DFT results

formula; space group; case; theory; N(E) within ~0.2 eV of E_F [states/eV per atom]; mean Fermi velocity ⟨v_F⟩ [10⁵ m/s]
TaMoCN; R3m; on the lattice of TaNbCN; HSE06; 0.276; 6.996